Calculations on the (11-22) surface plane of trigonal BiCo2O6 in No. 162 with DFT (r2SCAN) yield a WF of 6.17 eV.
Calculations on valence-band holes in monoclinic scandium carbodiimide in No. 12 with HSE06 + SOC yield a S (300 K, doping 1e+18 cm⁻³) of 590 μV/K, a S (300 K, doping 1e+19 cm⁻³) of 392 μV/K, a S (300 K, doping 1e+20 cm⁻³) of 201 μV/K and a S (300 K, doping 1e+21 cm⁻³) of 48 μV/K.